First-principles data

gallium nitride (GaN) [P4$_{2}$/mnm] by DFT (PBEsol) → cell volume V 95.33 Å³, number of atoms in the cell 8